Within r²SCAN+rVV10, Pt₃Bi₄ (C2/m, #12) is found to have a volume-normalized absorption cross section of a small nanosphere in water (400–700 nm) of 16 μm²/μm³ and a volume-normalized absorption cross section of a small nanosphere in water (700–1350 nm) of 3.4 μm²/μm³.
CaAg₆O₈ (Fm-3m, #225) was studied in DFT (r2SCAN), where its volume-normalized absorption cross section of a small nanosphere in water (400–700 nm) equals 16 μm²/μm³ and its volume-normalized absorption cross section of a small nanosphere in water (700–1350 nm) equals 16 μm²/μm³.
Sr₂Ag₃Ga₄Al (P-4m2, #115) was studied in DFT (r2SCAN), where its volume-normalized absorption cross section of a small nanosphere in water (400–700 nm) equals 24 μm²/μm³ and its volume-normalized absorption cross section of a small nanosphere in water (700–1350 nm) equals 5.0 μm²/μm³.
Within DFT (r2SCAN), Sr₂SnGe₂ (P4/mbm, #127) is found to have a volume-normalized absorption cross section of a small nanosphere in water (400–700 nm) of 17 μm²/μm³ and a volume-normalized absorption cross section of a small nanosphere in water (700–1350 nm) of 8.1 μm²/μm³.
Pd₁₂CuB₄ (Im-3, #204) was studied in DFT (r2SCAN), where its volume-normalized absorption cross section of a small nanosphere in water (400–700 nm) equals 19 μm²/μm³ and its volume-normalized absorption cross section of a small nanosphere in water (700–1350 nm) equals 6.1 μm²/μm³.
Within DFT (r2SCAN), Zr₄ZnGeC₂ (P-6m2, #187) is found to have a volume-normalized absorption cross section of a small nanosphere in water (400–700 nm) of 16 μm²/μm³ and a volume-normalized absorption cross section of a small nanosphere in water (700–1350 nm) of 7.1 μm²/μm³.
Within DFT (r2SCAN), HfSb (P2₁3, #198) is found to have a volume-normalized absorption cross section of a small nanosphere in water (400–700 nm) of 11 μm²/μm³ and a volume-normalized absorption cross section of a small nanosphere in water (700–1350 nm) of 5.4 μm²/μm³.
Rh5Ga2Al (Pbam) was studied in DFT (r2SCAN), where its volume-normalized absorption cross section of a small nanosphere in water (400–700 nm) equals 14 μm²/μm³ and its volume-normalized absorption cross section of a small nanosphere in water (700–1350 nm) equals 3.7 μm²/μm³.
Ta2InB (P63/mmc) was studied in DFT (r2SCAN), where its volume-normalized absorption cross section of a small nanosphere in water (400–700 nm) equals 11 μm²/μm³ and its volume-normalized absorption cross section of a small nanosphere in water (700–1350 nm) equals 5.1 μm²/μm³.
Ag₅Sb (Amm2, #38) was studied in DFT (r2SCAN), where its volume-normalized absorption cross section of a small nanosphere in water (400–700 nm) equals 19 μm²/μm³ and its volume-normalized absorption cross section of a small nanosphere in water (700–1350 nm) equals 3.3 μm²/μm³.
Within DFT (r2SCAN), Ca₅Mg₄Ag (P4/mmm, #123) is found to have a volume-normalized absorption cross section of a small nanosphere in water (400–700 nm) of 37 μm²/μm³ and a volume-normalized absorption cross section of a small nanosphere in water (700–1350 nm) of 7.0 μm²/μm³.
Mg₄NiPt₅ (P4/mmm, #123) was studied in DFT (r2SCAN), where its volume-normalized absorption cross section of a small nanosphere in water (400–700 nm) equals 17 μm²/μm³ and its volume-normalized absorption cross section of a small nanosphere in water (700–1350 nm) equals 4.7 μm²/μm³.
Within DFT (r2SCAN), RuIr₃ (I4/mmm, #139) is found to have a volume-normalized absorption cross section of a small nanosphere in water (400–700 nm) of 6.7 μm²/μm³ and a volume-normalized absorption cross section of a small nanosphere in water (700–1350 nm) of 2.0 μm²/μm³.
Within DFT (r2SCAN), Zr₅Pt (P4/mmm, #123) is found to have a volume-normalized absorption cross section of a small nanosphere in water (400–700 nm) of 15 μm²/μm³ and a volume-normalized absorption cross section of a small nanosphere in water (700–1350 nm) of 4.5 μm²/μm³.
Y₂NiPt₄Al₃ (P-4m2, #115) was studied in DFT (r2SCAN), where its volume-normalized absorption cross section of a small nanosphere in water (400–700 nm) equals 24 μm²/μm³ and its volume-normalized absorption cross section of a small nanosphere in water (700–1350 nm) equals 5.1 μm²/μm³.
Within DFT (r2SCAN), Ir₂Si (Pnma, #62) is found to have a volume-normalized absorption cross section of a small nanosphere in water (400–700 nm) of 11 μm²/μm³ and a volume-normalized absorption cross section of a small nanosphere in water (700–1350 nm) of 3.8 μm²/μm³.
Within DFT (r2SCAN), BaAgZnGa₂ (I-4m2, #119) is found to have a volume-normalized absorption cross section of a small nanosphere in water (400–700 nm) of 21 μm²/μm³ and a volume-normalized absorption cross section of a small nanosphere in water (700–1350 nm) of 6.1 μm²/μm³.
Within r²SCAN+rVV10, SrCaRhSi (R3m, #160) is found to have a volume-normalized absorption cross section of a small nanosphere in water (400–700 nm) of 37 μm²/μm³ and a volume-normalized absorption cross section of a small nanosphere in water (700–1350 nm) of 7.5 μm²/μm³.
Within DFT (r2SCAN), Li₂CdPb (F-43m, #216) is found to have a volume-normalized absorption cross section of a small nanosphere in water (400–700 nm) of 7.3 μm²/μm³ and a volume-normalized absorption cross section of a small nanosphere in water (700–1350 nm) of 5.1 μm²/μm³.
LaY₃Cu₂ (P4/mmm, #123) was studied in DFT (r2SCAN), where its volume-normalized absorption cross section of a small nanosphere in water (400–700 nm) equals 27 μm²/μm³ and its volume-normalized absorption cross section of a small nanosphere in water (700–1350 nm) equals 5.1 μm²/μm³.
Y₃Mg₈ (R-3m, #166) was studied in DFT (r2SCAN), where its volume-normalized absorption cross section of a small nanosphere in water (400–700 nm) equals 18 μm²/μm³ and its volume-normalized absorption cross section of a small nanosphere in water (700–1350 nm) equals 5.4 μm²/μm³.
Within r²SCAN+rVV10, Co₂SbTe₂ (P6₃/mmc, #194) is found to have a volume-normalized absorption cross section of a small nanosphere in water (400–700 nm) of 16 μm²/μm³ and a volume-normalized absorption cross section of a small nanosphere in water (700–1350 nm) of 5.8 μm²/μm³.
Y₃Zn₂ (P4/mmm, #123) was studied in DFT (r2SCAN), where its volume-normalized absorption cross section of a small nanosphere in water (400–700 nm) equals 18 μm²/μm³ and its volume-normalized absorption cross section of a small nanosphere in water (700–1350 nm) equals 7.1 μm²/μm³.
Tl₂InSe₃ (C2/c, #15) was studied in r²SCAN+rVV10, where its volume-normalized absorption cross section of a small nanosphere in water (400–700 nm) equals 13 μm²/μm³ and its volume-normalized absorption cross section of a small nanosphere in water (700–1350 nm) equals 6.2 μm²/μm³.